Simulation summary

Crystal	Symmetry	Method	Result
ZnSc$_2$(SeO$_3$)$_4$	Pc	r²SCAN shifted to the HSE06 gap	n$_b$(589 nm) 1.84; n(589 nm) at 17° from c 1.84; index of refraction at 14° to the a-axis for a wavelength of 589 nm 1.88
KPbScBr$_6$	P$\bar{3}$1c	r²SCAN shifted to the HSE06 gap + SOC	ordinary refractive index at 589 nm 2.03; refractive index along the c axis at 589 nm 1.93
KBaCrCl$_6$	P$\bar{3}$1c	r²SCAN+U+rVV10 shifted to the HSE06 gap	ordinary refractive index at 589 nm 1.77; refractive index along the c axis at 589 nm 1.74
Tl$_2$Pb$_2$Se$_3$	C2/m	r²SCAN+rVV10 shifted to the HSE06 gap	n(589 nm) at 36° from c 4.73; n$_b$(589 nm) 4.97; index of refraction at 32° to the a-axis for a wavelength of 589 nm 5.49
CsPuVI$_6$	P312	r²SCAN+U+rVV10 shifted to the HSE06 gap	ordinary refractive index at 589 nm 1.93; refractive index along the c axis at 589 nm 1.87
ordered SrTe$_{0.8}$S$_{0.2}$	I4/mmm	r²SCAN+rVV10 shifted to the HSE06 gap	ordinary refractive index at 589 nm 2.45; refractive index along the c axis at 589 nm 2.44
Mg6ZnVO8	P4/mmm	r²SCAN+U shifted to the HSE06 gap	ordinary refractive index at 589 nm 1.85; refractive index along the c axis at 589 nm 1.83
Ba$_3$Mn$_2$IrO$_9$	R$\bar{3}$m	r²SCAN+U shifted to the HSE06 gap	ordinary refractive index at 589 nm 2.50; refractive index along the c axis at 589 nm 3.19